Calculated properties

Calculations on CoSiTe4 (space group P1) with r²SCAN+rVV10 (remark: the magnetic order is undecided) yield a total spin moment of 0.08 μB per formula unit.
With PBE, we obtain for Ni₂Cs₃Cl₇ (space group I4/mmm, #139) a total spin moment of 0.00 μB per formula unit.
Calculations on Y3GaN (space group Pm-3m) with r2SCAN yield a total spin moment of 0.00 μB per formula unit.
With r2SCAN, we obtain for Sc5IrPt4 (space group P4/mmm) a total spin moment of 0.1 μB per formula unit.
Calculations on GdRbTeSe (space group R3m, #160) with r²SCAN+rVV10 yield a total spin moment of 0.00 μB per formula unit.
With r²SCAN+D4, we obtain for SbS2 (space group C2/m) a total spin moment of 0.00 μB per formula unit.
Calculations on AmOBr (americium oxybromide) (space group P4/nmm, #129) with LDA+U yield a total spin moment of 6.0 μB per formula unit.
Calculations on Pt₃Hf (space group Pmmn, #59) with r2SCAN yield a total spin moment of 0.00 μB per formula unit.
With r²SCANh, we obtain for PbZrO4 (space group I41/a) a total spin moment of 0.00 μB per formula unit.
With PBE, we obtain for TmSmO₂Cl₂ (space group Pmma, #51) (remark: 4f moments left out) a total spin moment of 0.00 μB per formula unit.
Calculations on Mn₅Cr₃Ta₄ (space group P-6m2, #187) with PBE (remark: another spin order may be lower) yield a total spin moment of 4.7 μB per formula unit.
With r2SCAN, we obtain for Pb₂BO₃F (space group P1, #1) a total spin moment of 0.00 μB per formula unit.
With LDA (VWN), we obtain for Co₆SiGe₂ (space group P-62m, #189) (remark: another spin order may be lower) a total spin moment of 4.17 μB per formula unit.
Calculations on Hf8CoRhZn2 (space group I4/mmm) with PBEsol+SOC yield a total spin moment of 0.49 μB per formula unit.
With r2SCAN, we obtain for CoFe₄Ge₂ (space group R-3m, #166) a total spin moment of 11.10 μB per formula unit.
Calculations on NbCrO₃ (space group R-3c, #167) with r2SCAN (remark: another spin order may be lower) yield a total spin moment of 5.00 μB per formula unit.
Calculations on UTl₂NaSe₄ (space group P2/m, #10) with r²SCAN+rVV10 yield a total spin moment of 0.00 μB per formula unit.
With r²SCAN+rVV10, we obtain for Sc₅Li₃S₈ (space group R-3m, #166) a total spin moment of 0.00 μB per formula unit.
With r²SCAN+rVV10, we obtain for CsSnCl3 (space group P63/mmc) a total spin moment of 0.00 μB per formula unit.
With LDA, we obtain for L12 Fe3Pt (space group Pm-3m) a total spin moment of 7.85 μB per formula unit.
Calculations on NiCo₂Fe₃Ge₃ (space group Amm2, #38) with mBEEF (remark: another spin order may be lower) yield a total spin moment of 9.15 μB per formula unit.
Calculations on HgCs₆Se₄ (space group P6₃mc, #186) with r²SCAN+rVV10 yield a total spin moment of 0.00 μB per formula unit.
With r²SCAN+D4, we obtain for Hg7O6F2 (space group P-1) a total spin moment of 0.00 μB per formula unit.
Calculations on UKO₃ (space group Pm-3m, #221) with r²SCAN+U yield a total spin moment of 0.00 μB per formula unit.